Compound; Space group; Functional; Result
CaYZn; I4mm; DFT-r2SCAN; "E above hull 75 meV/atom; energy of cohesion 2.74 eV atom⁻¹; DOS at the Fermi level 0.84 per eV per atom; Sommerfeld constant without mass enhancement 5.94 mJ/(mol K²); density 3.81 g/cm³"
Y2ScTe; Amm2; r2SCAN+rVV10; "E above hull 87 meV/atom; energy of cohesion 4.57 eV atom⁻¹; DOS at the Fermi level 0.41 per eV per atom; Sommerfeld constant without mass enhancement 3.92 mJ/(mol K²); density 5.32 g/cm³; formation energy E_f calculated with spin–orbit coupling (SOC) -0.712 eV atom⁻¹"